Formula & Symmetry & Case & Theory & Remark & Result & experiment \\
\hline
RhCuZnGa & Pmmm & - & r2SCAN & - & elastic modulus c$_{44}$ 46.1 GPa; elastic modulus c$_{55}$ 91.7 GPa; elastic modulus c$_{66}$ 96.7 GPa & - \\
Ga$_{2}$TeS$_{4}$ & I4/m & $\mathrm{Cl_{S}}$ & r2SCAN+rVV10 with HSE06 band edges & further charges may be stable & (+1/-1) transition level above the valence band 1.49 eV; (+1/-1) transition level below the conduction band 1.10 eV & - \\
Ta3S2 & I4/mmm & on the lattice of V3S2 & HSE12s & - & calculated band gap 0.00 eV & - \\
Hf$_{2}$NiCu$_{3}$AlGa & P3m1 & biaxially strained by +2.25% in the (0001) plane, cell otherwise fixed & vdW-DF-cx & - & calculated band gap 0.00 eV & - \\
CuHg$_{2}$AlTe$_{4}$ & I$\bar{4}$2m & - & r2SCAN+rVV10 & - & shear elastic modulus 18 GPa; Young's modulus E 48 GPa & - \\
MnPdO$_{4}$ & C2/m & - & r2SCAN+U+rVV10 & - & maximum phonon wavenumber 658 cm^-1; frequency of the highest longitudinal optical (LO) mode at the Γ point 658 cm^-1; mean phonon frequency 430 cm^-1; first-moment Debye temperature 826 K; widest gap in the phonon density of states 7 cm^-1; zero-point vibrational energy 80.0 meV/atom & - \\
Sr3Au2Ge2 & C2/m & - & r2SCAN & - & K$_{0}$ 47 GPa & - \\
Y$_{3}$Co$_{2}$Ni & P4/mmm & - & r2SCAN & - & density of electronic states at ε$_{F}$ 0.42 per eV per atom & - \\
AgZn$_{3}$(CO$_{3}$)$_{4}$ & C2 & - & r2SCAN & - & paramagnetic Curie–Weiss temperature -3.8 K & - \\
Mg$_{2}$PbF$_{6}$ & P$\bar{3}$1m & - & HSE06+BSE & - & binding energy of the lowest Q = 0 exciton 1.349 eV; energy of the first bright exciton 5.445 eV; refractive index at λ = 589 nm from the Bethe–Salpeter equation 1.673 & - \\
ZnBe$_{2}$S$_{3}$ & Fdd2 & $\mathrm{Be_{Zn}}$, at the chemical potential limit most favorable to the defect & r2SCAN with HSE06 band edges & - & formation energy (E$_{F}$ = E$_{g}$/2) 0.02 eV & - \\
TlNiF6 & R-3 & - & PBEsol & - & volume per atom 13.1 Å3/atom & - \\
Pt$_{2}$CuAl & Pmmm & - & r2SCAN & - & electronic DOS in a window of about ±0.2 eV centered on the Fermi energy 0.224 states/eV per atom; polarization-averaged intraband plasma energy 6.401 eV; (ρλ)_avg over directions 12.21 10⁻¹⁶ Ω m²; relative energy vs. the I4/mmm polymorph 22.01 meV/atom & - \\
Ag2MnSnTe4 & I-42m & - & r2SCAN+rVV10 & - & volume per atom 32.4 Å3/atom & - \\
AgInTeS & Cc & - & HSE06 with spin–orbit coupling & - & undoped electrical conductivity over relaxation time along the best-conducting direction at 600 K 8.6e-05 ×10¹⁸ per Ω m s; undoped electrical conductivity over relaxation time along the best-conducting direction at 900 K 0.0061 ×10¹⁸ per Ω m s; undoped σ/τ along the second-best conducting axis at 600 K 6.9e-05 ×10¹⁸ per Ω m s; undoped σ/τ along the second-best conducting axis at 900 K 0.0050 ×10¹⁸ per Ω m s; undoped σ/τ along the least conducting axis at 600 K 6.6e-05 ×10¹⁸ per Ω m s; undoped σ/τ along the least conducting axis at 900 K 0.0048 ×10¹⁸ per Ω m s & - \\
Cu$_{3}$BeO$_{4}$ & P4$_{2}$/mmc & - & HSE06 & - & net spin moment 0.00 μ_B/atom & - \\
fcc Kr & Fm-3m & - & r2SCAN+rVV10 & - & K$_{0}$ 4 GPa & bulk modulus 3.5 GPa (fcc) \\
TlMgVO$_{4}$ & F$\bar{4}$3m & - & HSE06 & - & calculated minimum direct energy gap 5.02 eV; calculated band gap in the presence of spin-orbit coupling 4.50 eV; calculated spin-orbit-corrected direct band-gap energy 4.52 eV & - \\
RbPuF6 & R-3 & - & r2SCAN+U & - & volume per atom 17.0 Å3/atom & - \\
Sr$_{2}$Pd$_{3}$PtGa$_{4}$ & P$\bar{4}$m2 & - & r2SCAN & - & shear elastic modulus 16.7 GPa; Young's modulus E 47.3 GPa; negative ratio of transverse to axial strain 0.41; mass density 8.08 g/cm3; bulk modulus (K) 89.9 GPa; Ranganathan–Ostoja-Starzewski anisotropy index 6.0 & - \\
Cu$_{7}$Ag & Fm$\bar{3}$m & - & anisotropic Eliashberg theory in r2SCAN & - & superconducting transition temperature from anisotropic Eliashberg theory with the r2SCAN functional 0.0 K & - \\
CrIrAu2 & P4/mmm & - & PBEsol+SOC & - & net spin moment 0.81 μ_B/atom & - \\
Cs$_{2}$PmTbO$_{4}$ & P2/m & - & r2SCAN shifted to the HSE06 gap & 4f levels left out & photon energy hν at the 1 per micron onset of direct absorption 4.09 eV; calculated absorption onset relative to the band gap 0.22 eV; photon energy hν at the 10 per micron onset of direct absorption 5.87 eV; α$_{dir}$(589 nm) 0.00 per μm; ideal solar cell efficiency η (thickness L = 0.5 μm, direct absorption) 0.0 % & - \\
BaCu3P3 & Pm-3n & - & r2SCAN & - & Ba 5d partial density of states at the Fermi level per eV per Ba atom 0.14; Cu 3d partial density of states at the Fermi level per eV per Cu atom 0.24; P 3p partial density of states at the Fermi level per eV per P atom 0.67 & - \\